Computed values

crystal; space group; functional; result
Cu₂TlAlTe₄; I-42m; PET-OMAD-S+D3(BJ) (machine-learned potential); "conventional cell volume 444.4 Å³; number of formula units Z 2"
Nb2Ru3In; P4/mmm; DFT-PBEsol; cell volume V (Z = 1) 94.44 Å³